compound & symmetry & theory & calculated band gap [eV] \\
\hline
ZrCrP & #139 & DFT (r2SCAN) & 0.00 \\
YHSeS & Pm & DD-r2SCANH & 3.58 \\
CsV$_3$[BP$_2$O$_8$(OH)$_2$]$_2$·2H$_2$O & #12 & r2SCAN+U & 1.33 \\
BaRhGe & #14 & DFT (r2SCAN) & 0.00 \\